Simulation summary

Calculations on Bi2CdSe4 [R-3m, rhombohedral] with r²SCAN+rVV10 yield a calculated band gap of 0.75 eV. Calculations on ordered Cd0.5Hg0.5S [P3m1, trigonal] (under biaxial strain of -2.4% in the (10-10) plane) with PBE yield an energy relative to the unstrained cell of 7.187 meV/atom and a mean in-plane stress, positive in tension of -1.761 GPa. With VASP (PBE, rigid bands), we obtain for CH3|Si3|Cl with 10×10¹² electrons per cm² a Stark shift of the gap of -45 meV, a gate voltage of 2.54 V and a capacitance-equivalent thickness of 1.71 nm. With r2SCAN, we obtain for osmium(VI) oxide [Pm-3m, cubic] a volume of 13.0 Å³/atom.